Calculated properties

DFT (PBE) predicts that tetragonal InMg<sub>2</sub>Li [I4/mmm] has a volume of the unit cell of 343.8 Å³ and a number of atoms in the cell of 16.
PET-OMat-S (machine-learned potential) predicts that monoclinic Cr<sub>2</sub>CaO<sub>6</sub> [C2/m] has a unit cell volume (Z = 2) of 274.0 Å³ and a volume per atom of 15.22 Å³.
DFT (PBEsol) predicts that hexagonal FeSe [P6<sub>3</sub>/mmc] has a unit cell volume of 63.18 Å³, a number of atoms in the cell of 4 and a volume per atom of 15.79 Å³.
DFT-LDA gives trigonal In<sub>2</sub>PdY<sub>3</sub> [P-3m1] a cell volume of 140.0 Å³ and a number of atoms in the cell of 6.
r2SCAN meta-GGA gives orthorhombic Ni<sub>6</sub>Pt<sub>2</sub>FeMn<sub>3</sub> [Pmm2] a conventional cell volume of 148.2 Å³ and a number of atoms in the cell of 12.
PET-OMat-S (machine-learned potential) predicts that trigonal GaInP<sub>2</sub> [P3m1] has a cell volume V of 94.58 Å³ and a number of formula units Z of 1.
r2SCAN+rVV10 predicts that rhombohedral Bi<sub>2</sub>AgTlTe<sub>4</sub> [R-3m] has a cell volume V (hexagonal axes, Z = 3) of 762.2 Å³.
Tersoff (force field) gives monoclinic Ge<sub>5</sub>Si<sub>7</sub> [Cm] a unit cell volume (Z = 2) of 505.5 Å³.